First-principles data

## MoCa₂O₅ (C2), Se interstitial (Seᵢ)
the study of a defect in HSE06 (with r2SCAN's lattice and size correction) results
defect's donor level by HSE06, below the conduction-band bottom: 2.27 eV
defect's acceptor level by HSE06, above the valence-band top: 3.71 eV
defect's deepest level by HSE06, from the nearer band edge: 2.27 eV

## tetragonal scheelite bismuth vanadium tetraoxide, Si-on-vanadium substitution (Si_V)
the study of a defect in HSE06 (with r2SCAN's lattice and size correction) results
defect's donor level by HSE06, below the conduction-band bottom: 2.69 eV
defect's acceptor level by HSE06, above the valence-band top: 0.74 eV
defect's deepest level by HSE06, from the nearer band edge: 0.74 eV